Computed values

DFT (r2SCAN) predicts that amorphous W–Nb–B (70 at.% W, 12 at.% Nb and 18 at.% B) (remark: a learned potential made the glass; not converged) has a S(300 K) of -1.4 μV K⁻¹.

DFT (r2SCAN) gives amorphous W–Mo–N (55 at.% W, 40 at.% Mo and 5 at.% N) (remark: a learned potential made the glass; some cells are partly ordered; not converged) a S(300 K) of 1.0 μV K⁻¹.

DFT (r2SCAN) predicts that amorphous W–Zr–Al (48 at.% W, 38 at.% Zr and 14 at.% Al) (remark: a learned potential made the glass; not converged) has a S(300 K) of 2.5 μV K⁻¹.

DFT (r2SCAN) gives amorphous Zr–Nb–Si–P (62 at.% Zr, 22 at.% Nb, 6 at.% Si and 10 at.% P) (remark: a learned potential made the glass; not converged) a S(300 K) of 2.3 μV K⁻¹.